{"compound": "Cd3Zn2Se3STe", "space_group": "Cm", "system": "+1% uniaxial strain along [010]", "method": "Stillinger-Weber (force field)", "lowest ω_opt(Γ) (< 0 if imaginary) [cm^-1]": 60.07}
{"compound": "InGaAl4N6", "space_group": "Cm", "method": "PET-OMat-S (machine-learned potential)", "lowest ω_opt(Γ) (< 0 if imaginary) [cm^-1]": 111.1}
{"compound": "PtSBr2", "space_group": "P2_1/m", "method": "rVV10", "lowest ω_opt(Γ) (< 0 if imaginary) [cm^-1]": 37.46}
{"compound": "Ir2Rh2Cu", "space_group": "Cm", "system": "at 10 GPa", "method": "r2SCAN", "lowest ω_opt(Γ) (< 0 if imaginary) [cm^-1]": 151.9}